Simulation summary

Hf4TaNb3O18 (space group P1) by r2SCAN+rVV10 => mass density 9.12 g/cm3, formation energy ΔE_cp relative to the most competing phases -6 meV/atom, E_coh 7.50 eV per atom
orthorhombic NbNBr2 (space group No. 63) by r2SCAN+D4 => mass density 3.61 g/cm3
rhombohedral MgNiO2 (space group No. 166) by r²SCAN => mass density 5.21 g/cm3, formation energy ΔE_cp relative to the most competing phases 16 meV/atom, E_coh 5.08 eV per atom
tetragonal BaCoPtGe2 (space group No. 119) by PBEsol => mass density 8.83 g/cm3, DOS(E_F) 0.57 per eV per atom
Th3P4-type U3Sb4 by r²SCAN => mass density 10.04 g/cm3, formation energy ΔE_cp relative to the most competing phases 22 meV/atom, E_coh 4.43 eV per atom, DOS(E_F) 0.68 per eV per atom
ZrTa2Mo (space group Fm-3m) by r2SCAN+rVV10 => mass density 12.67 g/cm3, formation energy ΔE_cp relative to the most competing phases 201 meV/atom, E_coh 7.08 eV per atom, DOS(E_F) 1.32 per eV per atom
BiNi3S2 (space group I4/mmm) by r²SCAN => mass density 7.63 g/cm3, formation energy ΔE_cp relative to the most competing phases 167 meV/atom, E_coh 3.89 eV per atom, DOS(E_F) 0.60 per eV per atom
MgFe2Co2Si3 (space group P-4m2) by r²SCAN => mass density 6.49 g/cm3, E_coh 4.54 eV per atom, DOS(E_F) 0.205 per eV per atom
half-Heusler ScNiSb (space group No. 216) by r²SCAN => mass density 6.67 g/cm3, formation energy ΔE_cp relative to the most competing phases -239 meV/atom, E_coh 4.73 eV per atom
hexagonal ScHS (space group No. 187) by r2SCAN+rVV10 => mass density 3.50 g/cm3, formation energy ΔE_cp relative to the most competing phases -77 meV/atom, E_coh 4.82 eV per atom
hexagonal cesium hexafluorogermanate (space group No. 186) by PBE => mass density 4.05 g/cm3, formation energy ΔE_cp relative to the most competing phases 8 meV/atom, E_coh 4.11 eV per atom; vs observed: Cs2GeF6 (I1_1, Fm-3m): density = 4.1 g/cm³
hexagonal Sc5NiBi3 (space group No. 193) by r²SCAN => mass density 7.51 g/cm3, formation energy ΔE_cp relative to the most competing phases 50 meV/atom, E_coh 4.16 eV per atom, DOS(E_F) 0.78 per eV per atom
tetragonal TmB2C2 (space group No. 127) by PBE => mass density 7.21 g/cm3, formation energy ΔE_cp relative to the most competing phases 8 meV/atom, DOS(E_F) 0.17 per eV per atom
cubic TiNiSb (space group No. 216) by r²SCAN => mass density 7.34 g/cm3, E_coh 4.51 eV per atom, DOS(E_F) 0.94 per eV per atom
cubic NaLiSr2F6 (space group No. 225) by r²SCAN => mass density 4.32 g/cm3, formation energy ΔE_cp relative to the most competing phases 156 meV/atom, E_coh 4.76 eV per atom
tetragonal Sc2Ir5AlB2 (space group No. 127) by r²SCAN => mass density 13.78 g/cm3, formation energy ΔE_cp relative to the most competing phases -77 meV/atom, E_coh 6.97 eV per atom, DOS(E_F) 0.09 per eV per atom
CaCe(AsO4)2 (space group I-4m2) by r²SCAN => mass density 4.69 g/cm3, formation energy ΔE_cp relative to the most competing phases -17 meV/atom, E_coh 5.27 eV per atom
LiScTiO4 (space group P4122) by r²SCAN => mass density 3.45 g/cm3, E_coh 6.38 eV per atom
trigonal MgAgAu (space group No. 156) by r²SCAN => mass density 10.43 g/cm3, formation energy ΔE_cp relative to the most competing phases 60 meV/atom, E_coh 3.01 eV per atom, DOS(E_F) 0.28 per eV per atom
orthorhombic Lu(CN2)Cl (space group No. 69) by PBE => mass density 4.14 g/cm3, formation energy ΔE_cp relative to the most competing phases 14 meV/atom, E_coh 5.96 eV per atom
tetragonal Y3Au2 (space group No. 127) by PBEsol => mass density 9.01 g/cm3, DOS(E_F) 1.20 per eV per atom
orthorhombic sodium ozonide (space group No. 59) by r2SCAN+rVV10 => mass density 2.26 g/cm3, formation energy ΔE_cp relative to the most competing phases 58 meV/atom, E_coh 3.05 eV per atom
trigonal Be18Al2SiC11 (space group No. 156) by r²SCAN => mass density 2.59 g/cm3, formation energy ΔE_cp relative to the most competing phases 18 meV/atom, E_coh 5.39 eV per atom
cubic FeGa2O4 (space group No. 227) by r2SCAN+rVV10 => mass density 5.90 g/cm3, E_coh 5.10 eV per atom